Calculations on thulium oxyiodide (TmOI) (space group P4/nmm, tetragonal) with r2SCAN+rVV10 (remark: without LO-TO splitting) yield a highest zone-center phonon of 547 cm-1.
Calculations on iodine substituting for tellurium (I(Te)) in CoTeBr (space group Cm, monoclinic) (1-in-12 replacement) with rVV10 (remark: doubtful) yield a substitution energy of 0.07 eV.
Calculations on AsPO4 (space group I41/a) (at 6 GPa) with HISS yield a calculated band gap of 5.35 eV.
Calculations on AgCu₂O₄ (space group P-1, triclinic) (P-1 ordering, 50% unlike pairs) with MACE-MPA-0 (machine-learned potential) (remark: doubtful: it relaxed to a cell whose proportions differ from the given one's by over 8%) yield a formation energy of -0.45 eV/atom.